First-principles data

Within HSE06 hybrid DFT, PuSm2Sr3N6 (space group C2/m) (remark: 4f levels left out) is found to have a calculated band gap of 1.35 eV.
Within HSE06 hybrid DFT, Hg4Ag5P8Cl5(001) (space group C2/m) (top layer a half layer of Ag, then 2 Cl, from the bulk band edges) is found to have a surface ionization energy of 6.76 eV.
CdHg2MgSe4 (space group I-42m) was studied in HSE06 with spin–orbit coupling, where its undoped Seebeck coefficient (600 K) equals -667 μV/K and its undoped Seebeck coefficient (900 K) equals -436 μV/K.
Within SevenNet-l3i5 (machine-learned potential), the point defect Hf_{Sr} in PdCoSr2N (space group P4/mmm) (1 of 12 replaced) is found to have a substitution energy of -0.55 eV.
AgTi2C (space group R-3m) was studied in r2SCAN meta-GGA, where its magnetisation equals 0.12 T and its spin polarisation at Fermi level equals -25 %.
Hf3Sr3Sb2P4 (space group P-1) was studied in HSE06 hybrid DFT, where its lowest optical phonon at the zone centre (negative if imaginary) equals 71.30 cm⁻¹.
Within r²SCAN+U, Ti3V2O9 (space group C2/c) is found to have a mean spins with what they induce (V) of 2 μB.
amorphous In70Mg30 oxide was studied in r²SCAN+rVV10 (remark: a learned potential made the glass), where its harmonic heat capacity (500 K) equals 0.488 J/(g K) and its harmonic heat capacity (600 K) equals 0.502 J/(g K).
Within r²SCAN with HSE06 band edges, the point defect V_{P} in manganese tetraphosphide (MnP4) (space group Cc) (4a (0.29, 0.06, 0.52), allowed μi giving the lowest defect ΔHf) (remark: further charges may be stable) is found to have a formation energy with Fermi level at valence band top (charge 0) of 2.64 eV, a formation energy with Fermi level at valence band top (charge -1) of 3.65 eV, a formation energy with Fermi level at valence band top (charge -2) of 4.82 eV and a formation energy with Fermi level at valence band top (charge -3) of 6.40 eV.
B5P3Sb2 (space group R3m) (+2% (0001) biaxial strain) was studied in DFT (PBEsol), where its lowest optical phonon at the zone centre (negative if imaginary) equals 79.42 cm⁻¹.
CuSrTeF (space group P4/nmm) was studied in r²SCAN+rVV10, where its volume equals 20.3 Å³ per atom.
Within r²SCAN+rVV10, fluorite-type HgF2(111) covered by fluorite CaF2(111) is found to have a work of separation of 1.17 J/m², a shortest distance across of 2.32 Å and an interface dipole of -0.20 eV.